Simulation summary

Ca3P6O6N8 [P-3] / hybrid DFT (HSE06) / calculated band gap 5.77 eV
Pd3Au8In (10-11) surface [P3m1] / DFT (r2SCAN) / surface energy 1.06 J/m2
Ag3Zn [P4/mmm] / DFT (r2SCAN) / formation energy -0.02 eV/atom
FePd5Te [P4/mmm] / DFT (r2SCAN) / electrons per atom (filled shells, Te 5p) 4.1 / band centre from the Fermi level (filled shells, Te 5p) -4.93 eV